| formula | symmetry | theory | result |
|---|---|---|---|
| NaNiWCl6 | P2221 | r²SCAN+U+rVV10 | largest atomic magnetic moment 1.81 Bohr magnetons; μ0M 0.00 T |
| CeNi2Sn2 | P4/nmm | DFT (r2SCAN) | largest atomic magnetic moment 0.96 Bohr magnetons; μ0M 0.00 T; Fermi-level spin polarization magnitude 0.0 %; energy of the lowest non-ferromagnetic order relative to the ferromagnetic state -9 meV per magnetic atom |